When TaNbCSn [P-3m1] is calculated with OFR2, the electronic density of states near the Fermi level (within about 0.2 eV) is 0.417 states/eV per atom.

We ran HSE06 on the (11-20) surface of La3Pd2Ag [R-3c] (7.7 Å film) (remark: doubtful: the cells may differ in a second way, such as a distortion that only some of them made, so their differences needn't come from the stated change) and found that its electronic density of states near the Fermi level (within about 0.2 eV) is 0.832 states/eV per atom.

When CuGaSn [P4/nmm] is calculated with WC, the electronic density of states near the Fermi level (within about 0.2 eV) is 0.372 states/eV per atom.

We ran r2SCAN on Pd2Ni3In3 [P-62m, #189] and found that its electronic density of states near the Fermi level (within about 0.2 eV) is 0.446 states/eV per atom.

We ran vdW-DF2 on HfNb2C3 [P-3m1, #164] and found that its electronic density of states near the Fermi level (within about 0.2 eV) is 0.309 states/eV per atom.

We ran WC on HfCrSi2C4 [P3m1, #156] and found that its electronic density of states near the Fermi level (within about 0.2 eV) is 0.210 states/eV per atom, its spin polarization ratio near the Fermi energy is 11.84 % and its largest on-site spin moment is 1.458 μB.

When Mo2V2FeCoGa2 [P-4m2] (on the lattice of Mo2Mn2FeCoGa2) is calculated with PBEsol, the electronic density of states near the Fermi level (within about 0.2 eV) is 0.912 states/eV per atom, the spin polarization ratio near the Fermi energy is -47.88 % and the largest on-site spin moment is 1.142 μB.

We ran HSE06 on MnFeZn4 [P4/mmm, #123] (+1.6% uniaxial strain along [100], other dimensions held) and found that its electronic density of states near the Fermi level (within about 0.2 eV) is 0.264 states/eV per atom, its spin polarization ratio near the Fermi energy is -21.62 % and its largest on-site spin moment is 4.242 μB.

We ran PBEsol on BaCaCuAg [Amm2, #38] (on the lattice of BaCaAuAg) and found that its electronic density of states near the Fermi level (within about 0.2 eV) is 0.639 states/eV per atom, its average electron speed at the Fermi level is 4.414 10⁵ m/s, its orientationally averaged unscreened plasma frequency is 3.772 eV and its product of resistivity and electron mean free path, averaged over directions is 17.75 10⁻¹⁶ Ω m².

We ran LDA on HgPb2SnS4 [Cmmm, #65] and found that its electronic density of states near the Fermi level (within about 0.2 eV) is 0.189 states/eV per atom.

When bismuth oxytelluride [I4/mmm, #139] is calculated with LDA, the electronic density of states near the Fermi level (within about 0.2 eV) is 0.060 states/eV per atom.

We ran r2SCAN+SOC on ScCr2Ge2 [I4/mmm, #139] and found that its electronic density of states near the Fermi level (within about 0.2 eV) is 0.410 states/eV per atom, its largest on-site spin moment is 2.923 μB and its maximum absolute site-resolved orbital moment m_orb is 0.011 μB.

We ran HISS on Fe5Ni [P4/mmm, #123] (+3% uniaxial strain along [001]) (remark: not the ground state; doubtful: the cell isn't fully relaxed) and found that its electronic density of states near the Fermi level (within about 0.2 eV) is 0.385 states/eV per atom, its spin polarization ratio near the Fermi energy is -41.48 %, its largest on-site spin moment is 3.212 μB, its E_strained − E_unstrained is -4.374 meV atom⁻¹ and its uniaxial stress (tension positive) is 1.797 GPa.

When CaZr2Ir2 [I4/mmm, #139] (-1.5% biaxial strain in the (001) plane) is calculated with rev-vdW-DF2, the electronic density of states near the Fermi level (within about 0.2 eV) is 0.675 states/eV per atom, the E_strained − E_unstrained is 4.798 meV atom⁻¹ and the mean in-plane stress σ_∥ (positive = tensile) is -2.461 GPa.

We ran vdW-DF-cx on MoAu3Ni [C2/c, #15] and found that its electronic density of states near the Fermi level (within about 0.2 eV) is 0.873 states/eV per atom.

We ran HSE06 on PbAs [P-3m1, #164] and found that its electronic density of states near the Fermi level (within about 0.2 eV) is 0.214 states/eV per atom and its average electron speed at the Fermi level is 7.556 10⁵ m/s.

When Pb2RuTaO6 [P4/mmm, #123] is calculated with AM05, the electronic density of states near the Fermi level (within about 0.2 eV) is 0.367 states/eV per atom, the spin polarization ratio near the Fermi energy is -22.17 % and the largest on-site spin moment is 0.532 μB.

When the (001) surface of Ta2Cr [I4/mmm] (9.7 Å film) is calculated with r2SCAN+rVV10, the electronic density of states near the Fermi level (within about 0.2 eV) is 0.645 states/eV per atom.

We ran optB88-vdW on SrZn2AgGa [I4mm, #107] (on the lattice of SrZn2InGa) and found that its electronic density of states near the Fermi level (within about 0.2 eV) is 0.524 states/eV per atom.

When Ti4InO2S [P-6m2] (on the lattice of Ti4InN2S) is calculated with r2SCAN+rVV10, the electronic density of states near the Fermi level (within about 0.2 eV) is 0.667 states/eV per atom.

We ran LDA on NbRuZn2 [P4/mmm, #123] and found that its electronic density of states near the Fermi level (within about 0.2 eV) is 0.665 states/eV per atom and its average electron speed at the Fermi level is 5.014 10⁵ m/s.

When BaCu2Al [R-3m] (+0.75% uniaxial strain along [0001]) is calculated with r2SCAN, the electronic density of states near the Fermi level (within about 0.2 eV) is 0.474 states/eV per atom, the average electron speed at the Fermi level is 6.096 10⁵ m/s, the E_strained − E_unstrained is 0.286 meV atom⁻¹ and the uniaxial stress (tension positive) is 0.614 GPa.

When a (0001)-oriented RhZn2Ga surface [P63/mmc, #194] (15.8 Å film) is calculated with TM, the electronic density of states near the Fermi level (within about 0.2 eV) is 0.477 states/eV per atom.

When LaZrPt2Ge2 [P-3m1, #164] is calculated with HSE06, the electronic density of states near the Fermi level (within about 0.2 eV) is 0.325 states/eV per atom, the G_Hill is 57.85 GPa, the VRH Young's modulus is 150.9 GPa, the c11 is 257.6 GPa, the c12 is 112.1 GPa and the c13 is 73.61 GPa.

We ran r2SCAN on Y3C [R-3m, #166] and found that its electronic density of states near the Fermi level (within about 0.2 eV) is 1.111 states/eV per atom and its average electron speed at the Fermi level is 1.769 10⁵ m/s.

When Al5N4P [I-4m2] is calculated with r2SCAN, the electronic density of states near the Fermi level (within about 0.2 eV) is 0.045 states/eV per atom.

When MoTiSe3Te [Cm, #8] (on the lattice of HfTiSe3Te) is calculated with r2SCAN+rVV10, the electronic density of states near the Fermi level (within about 0.2 eV) is 0.806 states/eV per atom.

We ran r2SCAN on Ru2NiAl3 [P4/mmm] (on the lattice of Fe2NiAl3) and found that its electronic density of states near the Fermi level (within about 0.2 eV) is 0.462 states/eV per atom.

We ran r2SCAN on UPtIn [P-62m, #189] (+3% biaxial strain in the (10-10) plane) and found that its electronic density of states near the Fermi level (within about 0.2 eV) is 0.971 states/eV per atom, its spin polarization ratio near the Fermi energy is 51.00 % and its largest on-site spin moment is 2.423 μB.

When Cu2PtNi [Pmmm, #47] is calculated with vdW-DF-C09 (remark: doubtful: the average over energy may be far from the value at the Fermi level itself, and can even change the other way), the electronic density of states near the Fermi level (within about 0.2 eV) is 1.349 states/eV per atom.

When Ti2ZrS4Se2 [P3m1, #156] (+1% biaxial strain in the (0001) plane) is calculated with rVV10, the electronic density of states near the Fermi level (within about 0.2 eV) is 0.209 states/eV per atom, the E_strained − E_unstrained is 1.749 meV atom⁻¹ and the mean in-plane stress σ_∥ (positive = tensile) is 1.301 GPa.

When YRu2GeP [I4mm, #107] is calculated with PBEsol, the electronic density of states near the Fermi level (within about 0.2 eV) is 0.347 states/eV per atom, the G_Hill is 91.97 GPa, the VRH Young's modulus is 233.3 GPa, the c11 is 299.1 GPa, the c12 is 125.0 GPa and the c13 is 103.0 GPa.